First-principles data

* YPd2Sb in Fm-3m, compare: mixture: DFT-PBEsol PBEsol band gap 0.00 eV
* NaOs2P2 in I4/mmm, compare: mixture: DFT-PBEsol PBEsol band gap 0.00 eV